DFT results

At the r2SCAN with HSE06 band edges level, the Vac_Ge defect in Be2Ge2As3P (space group C2, monoclinic) (remark: further charges may be stable) shows a (+/0) CTL above the VBM of 0.17 eV and a (+/0) CTL below the CBM of 1.16 eV.
At the r2SCAN with spin–orbit coupling level, electron transport in HgInPSe (space group R3m, rhombohedral) (remark: The undoped crystal's own electrons and holes change the coefficient by 10 μV/K or more up to 10¹⁸ per cm³ at 600 K and up to 10¹⁸ at 900 K, and the second set's often at heavier doping and lower temperature too. Those values hang on the gap, and on giving electrons and holes the same relaxation time. r2SCAN usually makes a gap too narrow. HSE06 gives these bands a gap of 0.55 eV) shows a highest power factor normalised by the relaxation time at room temperature of 0.66 ×10¹⁰ W/(m K² s), a highest power factor normalised by the relaxation time at 600 K of 2.0 ×10¹⁰ W/(m K² s) and a highest power factor normalised by the relaxation time at 900 K of 3.9 ×10¹⁰ W/(m K² s).
According to r2SCAN with spin–orbit coupling, Cs3At2Br (space group P-3m1, trigonal) has a spin-orbit-induced spin splitting in the valence band of 0.00 meV, a valence-band spin-splitting coefficient α of 0.00 eV Å, an energy separation of the spin-split conduction bands of 0.00 meV and a conduction-band spin-splitting coefficient α of 0.00 eV Å.
According to r²SCAN, K3NaO(NO2)2 (space group Immm, orthorhombic) has a ΔE(VB1–VB2) of 0.06 eV.
At the r²SCAN level, SrCaMgZn (space group P4mm) shows a magnitude of C_Q(Ca) of 0.748 MHz, a highest zero-field quadrupole resonance frequency of the Ca nuclei of 0.160 MHz, a main component V_zz of the EFG tensor at Mg of -0.22 ×10²¹ V/m², a magnesium electric field gradient (EFG) asymmetry parameter of 0.00, a magnitude of C_Q(Mg) of 1.04 MHz and a highest zero-field quadrupole resonance frequency of the Mg nuclei of 0.312 MHz.
At the r²SCAN level, HfZr2Au (space group P4/mmm) shows a lowest zone-center optical phonon frequency (negative if imaginary) of 71.90 cm^-1.
According to r²SCAN, Mo6Fe3NiN2 (space group P21, monoclinic) has a main component V_zz of the EFG tensor at Ni of 0.21 ×10²¹ V/m², a nickel electric field gradient (EFG) asymmetry parameter of 0.91, a magnitude of C_Q(Ni) of 0.833 MHz and a highest zero-field quadrupole resonance frequency of the Ni nuclei of 0.471 MHz.
At the r²SCAN level, HfInH (space group P-6m2, hexagonal) shows a volume of 16 Å³/atom.
According to r2SCAN+rVV10, K2SiSeS2 (space group C2/m, monoclinic) has a minimum silicon–sulfur bond distance d_min of 2.07 Å, a minimum silicon–selenium bond distance d_min of 2.22 Å and a minimum potassium–sulfur bond distance d_min of 3.18 Å.
According to r²SCAN, La5Ir2Ge5 (space group C2/m) has a mean net atomic charge of La from Bader analysis of 1.48 e, a mean net atomic charge of Ir from Bader analysis of -1.38 e and a mean net atomic charge of Ge from Bader analysis of -0.92 e.
According to MACE-MPA-0 (machine-learned potential), Y2NiZn (space group P4/mmm, tetragonal) has a lowest zone-center optical phonon frequency (negative if imaginary) of 77.12 cm^-1.
According to r2SCAN+rVV10, Sn5Se6 (space group C2/m, monoclinic) has an elastic tensor component C46 of 12.1 GPa.